r2SCAN+rVV10, from the optical spectrum run on tetragonal La4Sb2Te (I-42d) finished: conduction-electron plasma energy = 1.86 eV
r2SCAN, from the optical spectrum run on Ca3YSi4 (Pmm2) finished: conduction-electron plasma energy = 2.36 eV
r2SCAN+rVV10, from the optical spectrum run on tetragonal Ta9As (P4/nmm) finished: conduction-electron plasma energy = 6.12 eV